We ran r2SCAN+rVV10 on hexagonal IrIn6Sb2 (P-62m) and found that its D(E_F) with spin-orbit interaction is 0.35 per eV per atom.
We ran r2SCAN+rVV10 on Y5GaSe5 (C2/m) and found that its electronic DOS at the Fermi energy is 0.11 per eV per atom.
When tetragonal CuInSn2 (110) (P4/mmm) (11.3 Å film) is calculated with DFT (PBEsol), the computed band gap E_g is 0.0 eV.
When cubic Zr4Rh7Sn6 (Im-3m) is calculated with r2SCAN meta-GGA, the computed E_g^SOC is 0.00 eV.
When cubic Ca5Mg12Al12 (I-43m) is calculated with r2SCAN meta-GGA, the heat of formation is -0.2 eV atom⁻¹.
When tetragonal Y2PdRh (P4/mmm) is calculated with rev-vdW-DF2, the volume per atom is 20 Å³ per atom.
We ran r2SCAN meta-GGA on ZrRh3Ge2 (P21/m) and found that its computed band gap E_g is 0.0 eV.
When rhombohedral BN is calculated with r2SCAN+rVV10, the lowest Γ-point phonon frequency excluding acoustic modes (imaginary reported as negative) is 761.8 cm⁻¹ and the average lattice thermal conductivity of the isotopically pure crystal at room temperature is 327.9 W/m-K.
When rhombohedral In6GaSb7 (R3) is calculated with SevenNet-0+D3(BJ) (machine-learned potential) (remark: without LO-TO splitting), the top zone-centre optical mode is 178 cm⁻¹.
When Ba2Zn(BO3)2 (C2/m) is calculated with r2SCAN meta-GGA, the electron occupation of the 2p subshell per oxygen atom is 5.2 and the centroid of the occupied O 2p PDOS (E_VBM = 0) is -2.46 eV.
We ran r2SCAN+rVV10 on the NbNi2Te2 bilayer and found that its interfacial normal stiffness is 53.8 GPa/nm, its shear stiffness per unit area is 17.5 GPa/nm and its vdW gap between facing atomic planes is 3.21 Å.
We ran HSE06@PBE on orthorhombic HgCl2 (Cmc2_1) (on the lattice of HgBr2) and found that its computed band gap E_g is 4.3 eV. In experiments on unstrained HgCl2 (Pnma), the band gap is 4.4 eV.
When cubic Zr7Pd16Ga8Sb (Fm-3m) is calculated with DFT (PBEsol), the volume per atom is 16 Å³ per atom.
When hexagonal YbPdPb (P-62m) is calculated with r2SCAN meta-GGA, the worst-axis resistivity scaling figure of merit ρ_0 × λ is 21.4 ×10⁻¹⁶ Ω m².
When monoclinic Hg7P6Br4 (P2_1/c) is calculated with HSE06 hybrid DFT, the computed direct band gap is 2.34 eV, the computed E_g^SOC is 2.40 eV and the computed SOC-corrected minimum direct gap is 2.40 eV.
We ran r2SCAN+U on rhombohedral Li2FeRh3O8 (R-3m) and found that its closest Li–O contact distance is 2.00 Å, its closest Rh–O contact distance is 2.01 Å and its closest Fe–O contact distance is 2.04 Å.
We ran r2SCAN meta-GGA on La4PdAg (P4/mcc) and found that its electron occupation of the 5d subshell per lanthanum atom is 2.2, its occupied La 5d band center relative to the Fermi level is -1.20 eV, its electron occupation of the 4f subshell per lanthanum atom is 0.1, its occupied La 4f band center relative to the Fermi level is -1.23 eV, its electron occupation of the 4d subshell per palladium atom is 9.2 and its occupied Pd 4d band center relative to the Fermi level is -3.37 eV.
We ran HSE06+BSE on K2AlF5 (P4/mmm) and found that its binding energy E_b of the lowest-energy direct exciton is 1.941 eV and its BSE refractive index at 589 nm is 1.415.
When rhombohedral KTaBr3Cl3 (R3m) is calculated with r2SCAN+rVV10, the mean Bader effective charge Q_B of K is 0.89 e, the mean Bader effective charge Q_B of Ta is 2.48 e, the mean Bader effective charge Q_B of Br is -0.54 e and the mean Bader effective charge Q_B of Cl is -0.59 e.
When orthorhombic ThCu5Sn (Pnma) is calculated with r2SCAN meta-GGA, the volume per atom is 16 Å³ per atom.
We ran r2SCAN meta-GGA on orthorhombic SrPdO2 (Cmcm) and found that its band gap pressure coefficient is -59.5 meV/GPa, its computed band-gap deformation potential dE_g/d ln V is 4.25 eV, its computed change in the smallest direct energy gap per unit volumetric strain is 3.51 eV and its incompressibility K is 71.5 GPa.
When rhombohedral ordered Ga0.5Al0.5P (R3m) is calculated with PET-OMat-S (machine-learned potential), the heat of formation is -0.5 eV atom⁻¹.
When hexagonal Al2SnN (P6_3/mmc) (on the lattice of Sc2SnN) is calculated with DFT (PBEsol), the computed band gap E_g is 0.0 eV.
When TaZrW2C3 (R3m) is calculated with v2-sregTM, the mean density of states in a window of roughly ±0.2 eV centred on E_F is 0.421 states/eV per atom.
We ran vdW-DF2 on a (11-20)-cut slab of PtB (about 9 Å thick, with Ag for the outermost Pt) and found that its mean density of states in a window of roughly ±0.2 eV centred on E_F is 0.199 states/eV per atom.
We ran r2SCAN+rVV10 on ZrSe2 (R-3m) and found that its lowest Γ-point phonon frequency excluding acoustic modes (imaginary reported as negative) is 113.9 cm⁻¹.
We ran HSE06 hybrid DFT on monoclinic K2NaSnF8 (P2/m) and found that its computed band gap E_g is 4.4 eV.
We ran r2SCAN with HSE06 band edges on a Pm_Cu center in orthorhombic Cu2SiSeS2 (Imm2) (in the growth that favours it most) (remark: further charges may be stable) and found that its formation energy at the VBM for charge state +2 is 1.83 eV, its formation energy at the VBM for charge state +1 is 2.91 eV and its formation energy at the VBM for charge state 0 is 3.96 eV.
We ran PET-OMat-S (machine-learned potential) on hexagonal Zr2CrN (P6_3/mmc) (remark: not the ground state) and found that its heat of formation is -0.6 eV atom⁻¹.
We ran r2SCAN+rVV10 on orthorhombic BaAl2S4 (Cccm) (at 600 K) and found that its median MFP of heat-carrying phonons is 8.2 nm, its median group speed of heat-conducting phonon modes is 2.6 km s⁻¹ and its thermal-conductivity-weighted median phonon lifetime is 2.9 ps.
When orthorhombic MoMn2B4 (Immm) is calculated with r2SCAN meta-GGA, the C44 is 199 GPa, the C55 is 211 GPa and the C66 is 220 GPa.
We ran HSE06 hybrid DFT on monoclinic Zn3SbBr3 (Pm) and found that its computed direct band gap is 1.54 eV, its computed E_g^SOC is 1.51 eV and its computed SOC-corrected minimum direct gap is 1.51 eV.